DFT results

Formula, Symmetry, Case, Theory, Remark, Result
"ErSi/Si(111) Schottky junction, with P segregation", -, -, r2SCAN with HSE06 band edges, this method failed its lab check; 4f levels left out, electron barrier 0.37 eV; hole barrier 0.75 eV
Ti3FePd12, P-6m2, -, r²SCAN, -, largest atomic moment 3.65 μB; magnetisation 0.00 T; size of the spin polarisation at Fermi level 0.00 %; lead of parallel spins over the best other order -43 meV per magnetic atom
Cr₃W(PO₄)₆, "P1, triclinic", -, r2SCAN+U and HSE06, signs depend on the cell's orientation, piezoelectric strain coefficient (d21) 1.9 pC/N; piezoelectric strain coefficient (d22) 2.3 pC/N; piezoelectric strain coefficient (d23) -1.4 pC/N; piezoelectric strain coefficient (d24) -0.9 pC/N; piezoelectric strain coefficient (d25) 1.7 pC/N; piezoelectric strain coefficient (d26) 1.2 pC/N
ErCmS₃, "Cmcm, orthorhombic", -, r²SCAN, -, electron effective mass 0.58 electron masses
CaZn₃In, "I4mm, tetragonal", -, MACE-MPA-0 (machine-learned potential), -, lowest optical phonon at the zone centre (negative if imaginary) 52.97 cm⁻¹
SnB₂O₃F₂, "P31m, trigonal", -, r2SCAN+rVV10, -, vibrational free energy (50 K) 100 meV/atom; vibrational free energy (100 K) 98 meV/atom; vibrational free energy (200 K) 91 meV/atom; vibrational free energy (298 K) 79 meV/atom; vibrational free energy (600 K) 11 meV/atom; vibrational free energy (1000 K) -129 meV/atom
Fm-3m LiF(100) on Cmc21 SrBi2Ta2O9(100), -, -, r2SCAN+rVV10, -, shortest distance across 1.97 Å; interface dipole -1.11 eV
ZrCuIn, F-43m, -, HSE06, -, calculated band gap 0.00 eV
AuScO2, R-3m, -, r²SCAN, -, gap slope with pressure -8.3 meV/GPa; calculated gap slope with log volume 1.17 eV; calculated least direct gap slope with log volume 2.87 eV; hydrostatic bulk modulus 142 GPa
amorphous Si85Ti8Mg7 oxynitride with 33% N, -, -, r²SCAN, a learned potential made the glass, formation energy -2.228 eV/atom
Au6ZnGa2, C2/m, -, r²SCAN, -, field gradient Vzz (Zn) 2.78 ×10²¹ V/m²; field gradient's asymmetry (Zn) 0.61; quadrupole coupling size (Zn) 8.20 MHz; highest NQR line (Zn) 2.31 MHz; field gradient Vzz (Ga) 5.33 ×10²¹ V/m²; field gradient's asymmetry (Ga) 0.33
Cu₂CdGeTe₄(110) on top of SrCl₂(110), -, -, r2SCAN+rVV10 with HSE06 band edges, -, valence offset (film less substrate) 3.20 eV; conduction offset (film less substrate) -2.92 eV
BaAu₅In, "I-4m2, tetragonal", -, r²SCAN, -, elastic constant (C11) 121 GPa; elastic constant (C12) 79.3 GPa; elastic constant (C13) 63.1 GPa; elastic constant (C33) 150 GPa; elastic constant (C44) 14.3 GPa; elastic constant (C66) 9.7 GPa
Ba₂Pd₆AgSb, "C2/m, monoclinic", -, r²SCAN, -, absorption of a small sphere in water (400 to 700 nm) 19 μm²/μm³; absorption of a small sphere in water (700 to 1350 nm) 5.5 μm²/μm³
Ti₂Ru₃Sb₂, "R3m, rhombohedral", at 300 K, r²SCAN, -, cubic forces at classical thermal displacements percent of harmonic 13; four phonon percent of heat carrying phonons scattering 3; tunnelling percent of conductivity 1
C₇H₈ClCuN₃O₂, "P-1, triclinic", -, r2SCAN+rVV10 shifted to the HSE06 gap, -, refractive index at long wavelengths 1.79; electronic permittivity 3.20; refractive index at 589 nm 1.83; birefringence at long wavelengths 0.389; birefringence at 589 nm 0.439; Abbe number 23